Formula	Space group	Case	Method	Remark	Result
MnPd9Sn2	P4/mmm	-	r2SCAN meta-GGA	-	electrons per atom (filled shells, Mn 3d) 5.4; band centre from the Fermi level (filled shells, Mn 3d) -2.88 eV; electrons per atom (filled shells, Pd 4d) 9.4; band centre from the Fermi level (filled shells, Pd 4d) -2.67 eV; electrons per atom (filled shells, Sn 5s) 1.4; band centre from the Fermi level (filled shells, Sn 5s) -7.61 eV
BiGa2S4	P4/nnc	n-type conduction	r²SCAN + spin-orbit coupling	-	highest power factor over relaxation time (300 K) 6.2 ×10¹⁰ W/(m K² s); highest power factor over relaxation time (600 K) 6.0 ×10¹⁰ W/(m K² s); highest power factor over relaxation time (900 K) 4.8 ×10¹⁰ W/(m K² s)
Ca2IrZn3	R-3m	-	r2SCAN meta-GGA	-	volume 18.4 Å³ per atom
La2Co5Ga4	Fmmm	-	r2SCAN meta-GGA	-	volume 17.2 Å³ per atom
Bi2O2S	I4/mmm	-	r2SCAN meta-GGA	-	hole mass (in the ab plane) 0.58 m_e; hole mass (along c) 9.9 m_e
BrCuO2Sr2	R-3m	at 600 K	r2SCAN meta-GGA	-	frequency below which heat is carried in 100 nm grains (50%) 64 cm-1; frequency below which heat is carried in 100 nm grains (90%) 140 cm-1
HgZn3Se4	Pmn21	Se on Hg's site, in the growth that favours it most	r²SCAN+rVV10 with HSE06 band edges	further charges may be stable	formation energy with Fermi level in mid gap 1.41 eV
WO3 (001) [P4/nmm]/KF (100) [Fm-3m]	-	-	r²SCAN+rVV10	-	work of separation 0.132 J/m²; shortest distance across 3.07 Å; interface dipole 0.324 eV